Computed values

According to DFT-r2SCAN, rhombohedral ordered Cd0.8Zn0.2S (R3m) has a Cd RMS displacement per axis at 298 K of 0.134 Å, a Zn RMS displacement per axis at 298 K of 0.122 Å and a S RMS displacement per axis at 298 K of 0.117 Å. At the DFT-r2SCAN level, rhombohedral MgRh2SnO6 (R3) shows a Mg RMS displacement per axis at 298 K of 0.069 Å, a Rh RMS displacement per axis at 298 K of 0.051 Å, a Sn RMS displacement per axis at 298 K of 0.056 Å and an O RMS displacement per axis at 298 K of 0.066 Å. According to DFT-r2SCAN, rhombohedral Na4RuH6 (R-3c) has a Na RMS displacement per axis at 298 K of 0.154 Å, a Ru RMS displacement per axis at 298 K of 0.101 Å and a H RMS displacement per axis at 298 K of 0.176 Å. According to DFT-r2SCAN, Sc6ReO12 (R-3) has a Sc RMS displacement per axis at 298 K of 0.071 Å, a Re RMS displacement per axis at 298 K of 0.053 Å and an O RMS displacement per axis at 298 K of 0.081 Å.